{"compound": "RbPbInCl6", "space_group": "P-31c", "method": "r2SCAN+rVV10", "DOS-weighted average of E − E_VBM over occupied In 5s states [eV]": -6.21, "indium 5p occupation number per atom": 1.4, "chlorine 3p occupation number per atom": 5.5, "DOS-weighted average of E − E_VBM over occupied Cl 3p states [eV]": -1.55}
{"compound": "K2NaGaAs2", "space_group": "Ibam", "method": "r2SCAN+rVV10", "DOS-weighted average of E − E_VBM over occupied As 4s states [eV]": -9.58, "arsenic 4p occupation number per atom": 4.3, "DOS-weighted average of E − E_VBM over occupied As 4p states [eV]": -1.38}
{"compound": "LaTeCl", "space_group": "Pnma", "method": "r2SCAN+rVV10", "DOS-weighted average of E − E_VBM over occupied Te 5p states [eV]": -1.54, "chlorine 3p occupation number per atom": 5.4, "DOS-weighted average of E − E_VBM over occupied Cl 3p states [eV]": -4.46}
{"compound": "SrPbHgCl6", "space_group": "P-31c", "method": "r2SCAN+rVV10", "DOS-weighted average of E − E_VBM over occupied Cl 3p states [eV]": -1.82}
{"compound": "Rb2Yb2SbAs", "space_group": "P4mm", "method": "r2SCAN+rVV10", "DOS-weighted average of E − E_VBM over occupied As 4p states [eV]": -2.54}
{"compound": "CsRbMoS4", "space_group": "P21/m", "method": "r2SCAN+rVV10", "DOS-weighted average of E − E_VBM over occupied S 3p states [eV]": -1.65}
{"compound": "ordered PbTe0.8Se0.2", "space_group": "I4/mmm", "method": "r2SCAN+rVV10", "DOS-weighted average of E − E_VBM over occupied Te 5p states [eV]": -2.11, "selenium 4p occupation number per atom": 4.6, "DOS-weighted average of E − E_VBM over occupied Se 4p states [eV]": -2.33}
{"compound": "RbScVBr6", "space_group": "P-31c", "method": "r2SCAN+U+rVV10", "DOS-weighted average of E − E_VBM over occupied Br 4p states [eV]": -2.87}
{"compound": "BaLaAuS3", "space_group": "Pnma", "method": "r2SCAN+rVV10", "DOS-weighted average of E − E_VBM over occupied Au 5d states [eV]": -3.89, "sulfur 3p occupation number per atom": 4.9, "DOS-weighted average of E − E_VBM over occupied S 3p states [eV]": -2.39}
{"compound": "Rb3Sc2TiTe6", "space_group": "C2/m", "method": "r2SCAN+rVV10", "DOS-weighted average of E − E_VBM over occupied Te 5s states [eV]": -10.75, "tellurium 5p occupation number per atom": 4.9, "DOS-weighted average of E − E_VBM over occupied Te 5p states [eV]": -2.38}
{"compound": "Bi3PSe3", "space_group": "P21/m", "method": "r2SCAN+rVV10", "DOS-weighted average of E − E_VBM over occupied Se 4p states [eV]": -2.18}
{"compound": "CsLiY2Te4", "space_group": "Cmcm", "method": "r2SCAN+rVV10", "DOS-weighted average of E − E_VBM over occupied Te 5p states [eV]": -1.72}